Computed values

* Zn₂Fe₃V₂ (space group Cmmm): r²SCAN volume 13.2 Å³ per atom